[MACE-MPA-0 (machine-learned potential)] As2O5 in Fdd2: unit cell volume = 943.2 Å³, number of atoms in the cell = 56
[DFT-PBEsol] Ag3TeS3F in R3m, rhombohedral: unit cell volume (hexagonal axes, 24 atoms) = 544.2 Å³, volume per atom = 22.68 Å³
[DFT (LDA)] copper aluminum gallium selenide (Cu2AlGaSe4) in I-4, tetragonal: unit-cell volume = 335.8 Å³, number of formula units Z = 2
[PET-OMat-S+D3(BJ) (machine-learned potential)] CuAgZnBr4 in P222: volume of the unit cell (7 atoms) = 188.6 Å³
[HSE06+D3] strontium bismuth oxide (SrBi2O6) in P-31m, trigonal: conventional cell volume (9 atoms) = 138.4 Å³, volume per atom = 15.38 Å³
[MACE-MPA-0 (machine-learned potential)] RhO2 in P42/mnm: cell volume V = 65.55 Å³, number of atoms in the cell = 6
[DFT-PBEsol] CuBeSe2 in I-42d: cell volume V (Z = 4) = 293.1 Å³
[DFT (r2SCAN)] zinc tantalum vanadium oxide (ZnTaVO6) in Cm, monoclinic (remark: doubtful): unit cell volume = 209.5 Å³, number of atoms in the cell = 18, volume per atom = 11.64 Å³